DFT results

r2SCAN+U fit to orders predicts that CdCl2-type cobalt dichloride (R$\bar{3}$m) has a magnon band width W$_{mag}$ (fit to spin configurations) of 9 meV, a Curie-Weiss temperature from energy mapping of 28 K, a magnon velocity from energy mapping of 0.3 km s⁻¹ and a molecular-field Néel point (fit to ordered spin states) of 32 K. In experiments on it, the Curie-Weiss temperature is 38.1 K (CdCl2 type, magnetic susceptibility).

r2SCAN+U fit to orders gives BiMnO3 (C2/c) a magnon band width W$_{mag}$ (fit to spin configurations) of 106 meV, a Curie-Weiss temperature from energy mapping of 405 K and a spin-wave stiffness constant from a fit to the energies of magnetic configurations of 103 meV Å². Experimentally, BiMnO3 (monoclinic distorted perovskite) has a Curie-Weiss temperature of 130 K (magnetic susceptibility).

r2SCAN+U fit to orders gives CoBa$_2$F$_6$ (I4/mmm) a magnon band width W$_{mag}$ (fit to spin configurations) of 24 meV, a Curie-Weiss temperature from energy mapping of -142 K, a magnon velocity from energy mapping of 10.5 km s⁻¹ and a molecular-field Néel point (fit to ordered spin states) of 139 K.

r2SCAN+U fit to orders gives strontium manganese trioxide (Pm$\bar{3}$m) a magnon band width W$_{mag}$ (fit to spin configurations) of 40 meV, a Curie-Weiss temperature from energy mapping of -336 K, a magnon velocity from energy mapping of 13.1 km s⁻¹ and a molecular-field Néel point (fit to ordered spin states) of 239 K.